Computed values

Formula  Symmetry  Case  Functional  Remark  Result  experiment
Mg₄BiSbAs₂O₁₂  Amm2  -  r2SCAN+D4  -  average high-frequency dielectric constant 3.399; long-wavelength index of refraction (isotropic average) 1.844  -
rubidium hydrosulfide  P2₁/m  -  SOGGA11  -  average high-frequency dielectric constant 2.549; long-wavelength index of refraction (isotropic average) 1.597  -
cubic BAs  F-43m  -  r2SCAN+D4  -  average high-frequency dielectric constant 9.287; long-wavelength index of refraction (isotropic average) 3.047; birefringence Δn (ne − no) 0.000  refractive index 3.04 (zincblende, at 908 nm)
Ba₄As₂HBr  R3̄m  -1.5% biaxial strain parallel to (0001)  SOGGA  doubtful  average high-frequency dielectric constant 6.855; long-wavelength index of refraction (isotropic average) 2.618  -
Fr₂SeS₂  Cmc2₁  -  PBEsol  doubtful  average high-frequency dielectric constant 4.888; long-wavelength index of refraction (isotropic average) 2.211  -
Zn2HfO4  Cmmm  -  r2SCAN  -  average high-frequency dielectric constant 4.205; long-wavelength index of refraction (isotropic average) 2.051  -
Zn4SeTe3  Pmm2  -  N12  doubtful  average high-frequency dielectric constant 8.357; long-wavelength index of refraction (isotropic average) 2.891  -
ordered K₀.₅Na₀.₅CN  C2/c  -  PBEsol  -  average high-frequency dielectric constant 2.202; long-wavelength index of refraction (isotropic average) 1.484  K0.5Na0.5CN (phase not stated): refractive index 1.465 (at 589 nm)
CuAgGe₂N₂O₂  Pm  -  PBEsol  -  average high-frequency dielectric constant 5.658; long-wavelength index of refraction (isotropic average) 2.379  -
BaCaCdSe₃  Cmcm  -  r2SCAN+D3(BJ)  -  average high-frequency dielectric constant 5.488; long-wavelength index of refraction (isotropic average) 2.343  -
Cs2TiWN4  I-4  -  PBEsol  -  average high-frequency dielectric constant 7.618; long-wavelength index of refraction (isotropic average) 2.760  -
ordered Mg₀.₂Cd₀.₈Se  R3m  -  PBEsol  doubtful  average high-frequency dielectric constant 7.187; lattice thermal conductivity (κxx + κyy + κzz)/3 at 300 K 5.954 W/m-K; in-plane (⊥ c) lattice thermal conductivity at 300 K 6.481 W/m-K; lattice thermal conductivity (κxx + κyy + κzz)/3 at 300 K with one isotope per element 6.085 W/m-K; long-wavelength index of refraction (isotropic average) 2.681  -
KRbLaBiSe₄  P2/m  -  PBEsol  -  average high-frequency dielectric constant 6.856; long-wavelength index of refraction (isotropic average) 2.619  -
LiSr₂AgSb₂  P6̄m2  -  PBEsol  doubtful  average high-frequency dielectric constant 14.79; long-wavelength index of refraction (isotropic average) 3.846  -
ScAl2BN4  Pm  -  r2SCAN  -  average high-frequency dielectric constant 5.308; long-wavelength index of refraction (isotropic average) 2.304  -
Li2PbGeS3Se  Cm  -  r2SCAN  -  average high-frequency dielectric constant 6.932; long-wavelength index of refraction (isotropic average) 2.633  -
Ca₂Hf₃O₈  C2/m  -  PBEsol  -  average high-frequency dielectric constant 3.903; long-wavelength index of refraction (isotropic average) 1.976  -
ZnInGaSe₃Te  P1  -  PBEsol  doubtful  average high-frequency dielectric constant 8.670; long-wavelength index of refraction (isotropic average) 2.945  -
FrNa₃I₄  Cmmm  -  r2SCAN  -  average high-frequency dielectric constant 3.043; long-wavelength index of refraction (isotropic average) 1.744  -
AgHg₂ScSe₃S  Cm  -  PBEsol  doubtful  average high-frequency dielectric constant 9.261; long-wavelength index of refraction (isotropic average) 3.043  -
ordered Cs₁.₅Rb₀.₅PdTeSe  P1  -  PBEsol  doubtful  average high-frequency dielectric constant 7.277; long-wavelength index of refraction (isotropic average) 2.698  -
KTlInTaSe₄  I222  -  PBEsol  -  average high-frequency dielectric constant 7.568; long-wavelength index of refraction (isotropic average) 2.751  -
BaBiAsB₂O₇  R3  -  PBEsol  -  average high-frequency dielectric constant 4.055; long-wavelength index of refraction (isotropic average) 2.014; birefringence Δn (ne − no) -0.196  -
CaAlAsO  P6₃mc  -  LDA  -  average high-frequency dielectric constant 6.723; long-wavelength index of refraction (isotropic average) 2.593; birefringence Δn (ne − no) -0.479  -